Simulation summary

With GGA-PBEsol, we obtain for La<sub>3</sub>NOSe<sub>2</sub> (C2/m, No. 12) a unit cell volume (28 atoms) of 644.3 Å³.
Calculations on TlGeSbI6 (P312) with WC yield a unit cell volume (Z = 1) of 372.3 Å³ and a volume per atom of 41.36 Å³.
With r²SCAN, we obtain for Mn5Ge (P-3m1) a unit cell volume (Z = 1) of 89.10 Å³.
With r²SCAN, we obtain for Y<sub>3</sub>VFe<sub>8</sub> (R3m, No. 160) a unit cell volume (hexagonal axes, Z = 3) of 569.2 Å³.
With DFT-LDA, we obtain for GaAlNSb (P3m1, No. 156) a unit cell volume of 71.29 Å³ and a number of atoms in the cell of 4.
Calculations on Cd3MgSe4 (R3m) with r²SCAN yield a unit cell volume (hexagonal axes) of 677.2 Å³, a number of atoms in the cell of 24 and a volume per atom of 28.22 Å³.
With SG4, we obtain for Hf<sub>3</sub>TiC<sub>2</sub>N<sub>2</sub> (P-6m2, No. 187) a unit cell volume of 90.55 Å³ and a number of formula units Z of 1.
With r²SCAN, we obtain for Sc<sub>3</sub>Pb (P6<sub>3</sub>/mmc, No. 194) a unit cell volume of 188.2 Å³, a number of atoms in the cell of 8 and a volume per atom of 23.52 Å³.